DFT results

hexagonal Mn3Ge, dilute Hf solute by r²SCAN (remark: it replaces Mn; with a chemical potential of -0.05 eV for the replaced atom) => solution enthalpy referenced to the pure solute element -0.06 eV
4H-barium ruthenate, dilute Ir solute by r²SCAN (remark: it replaces Ru; with a chemical potential of -1.73 eV for the replaced atom) => solution enthalpy referenced to the pure solute element -0.61 eV
ε-Ag3Sn (Pmmn), dilute Ge solute by r²SCAN (remark: it replaces Sn; with a chemical potential of 0.0 eV for the replaced atom) => solution enthalpy referenced to the pure solute element 0.49 eV
Ni20Ga3B6 (Fm-3m), dilute Al solute by r²SCAN (remark: it replaces Ga; with a chemical potential of -1.01 eV for the replaced atom) => solution enthalpy referenced to the pure solute element -1.86 eV
B20 FeGe (P213), dilute As solute by r²SCAN (remark: it replaces Ge; with a chemical potential of 0.0 eV for the replaced atom) => solution enthalpy referenced to the pure solute element 0.13 eV
DyRu2Si2 (I4/mmm), dilute As solute by r²SCAN (remark: it replaces Si; with a chemical potential of -1.92 eV for the replaced atom) => solution enthalpy referenced to the pure solute element -1.84 eV
Cu3AsS4 (P-43m), dilute Si solute by r²SCAN (remark: it replaces As; with a chemical potential of -0.7 eV for the replaced atom) => solution enthalpy referenced to the pure solute element -2.75 eV
Sr3Al2Ge2 (Immm), dilute B_Ge by r²SCAN (remark: with a chemical potential of -1.37 eV for the replaced atom) => solution enthalpy referenced to the pure solute element 1.11 eV
CaPd2P2 (I4/mmm), dilute Mn solute by r²SCAN (remark: it replaces Pd; with a chemical potential of -0.71 eV for the replaced atom) => solution enthalpy referenced to the pure solute element -0.57 eV